Simulation summary

Within a learned potential, harmonic, on a structure that the potential relaxed and DFT didn't, BaLuHO2 [P3221] is found to have an upper-to-lower edge frequency ratio of the lowest phonon band gap (machine-learning potential, 1 if no gap) of 1.37, a zero-point energy from a machine-learned potential of 67.9 meV atom⁻¹ and a MLIP vibrational entropy S_vib at 298 K of 126.5 J/(mol K). CoSr4N3 [C2/m, #12] was studied in PET-OMat, harmonic, on a structure that the potential relaxed and DFT didn't, where its upper-to-lower edge frequency ratio of the lowest phonon band gap (machine-learning potential, 1 if no gap) equals 1.11, its zero-point energy from a machine-learned potential equals 38.8 meV atom⁻¹ and its MLIP vibrational entropy S_vib at 298 K equals 249.6 J/(mol K). Ce3SbAs2 [Immm, #71] (element: Sb) was studied in a learned potential, harmonic, on a structure that the potential relaxed and DFT didn't, where its upper-to-lower edge frequency ratio of the lowest phonon band gap (machine-learning potential, 1 if no gap) equals 1, its zero-point energy from a machine-learned potential equals 23.0 meV atom⁻¹, its MLIP vibrational entropy S_vib at 298 K equals 237.6 J/(mol K), its MLIP-predicted mean antimony phonon frequency equals 122 cm-1 and its one-dimensional root-mean-square displacement of antimony at 298 K (MLIP) equals 0.0811 Å. Within a learned potential, harmonic, on a structure that the potential relaxed and DFT didn't, GaVO4 [Pc] is found to have an upper-to-lower edge frequency ratio of the lowest phonon band gap (machine-learning potential, 1 if no gap) of 1.12, a zero-point energy from a machine-learned potential of 76.6 meV atom⁻¹ and a MLIP vibrational entropy S_vib at 298 K of 129.0 J/(mol K).